Computed values

MgGa2As2 in R-3m / DFT-r2SCAN / calculated VBM–CBM gap: 0.00 eV
DyCuOSe in P4/nmm / DFT-HSE06 (remark: 4f levels left out) / calculated VBM–CBM gap: 2.40 eV
PdPuS₃Sr in #11 / DFT-HSE06 / calculated VBM–CBM gap: 0.00 eV
Ba3N2 in C2/m / EV93 / calculated VBM–CBM gap: 0.00 eV